| Crystal | Space group | Case | Functional | Maximum power factor divided by relaxation time at 300 K [×10¹⁰ W/(m K² s)] | Maximum power factor divided by relaxation time at 600 K [×10¹⁰ W/(m K² s)] | Maximum power factor divided by relaxation time at 900 K [×10¹⁰ W/(m K² s)] |
|---|---|---|---|---|---|---|
| AuLi2Tl | F-43m | conduction-band electrons | HSE06 + SOC | 0.0059 | 0.022 | 0.055 |
| cubic rubidium cadmium trifluoride | Pm-3m | p-type conduction | HSE06 + SOC | 35 | 64 | 89 |